Simulation summary

Task: estimate the r2SCAN+SOC result for TiNbAs in P4/nmm.
Answer: volume of the conventional unit cell (6 atoms) 98.78 Å³

Task: estimate the r2SCAN result for CePaCo2P2 in P-3m1.
Answer: cell volume V 101.8 Å³ and number of atoms in the cell 6

Q: What does PBEsol give for L21 TiCo<sub>2</sub>Mn?
A: The conventional cell volume (16 atoms) is 191.3 Å³ and the volume per atom is 11.95 Å³.

Q: What does r2SCAN give for Y<sub>5</sub>Si<sub>3</sub> in P6<sub>3</sub>/mcm?
A: The unit-cell volume (16 atoms) is 396.2 Å³ and the volume per atom is 24.76 Å³.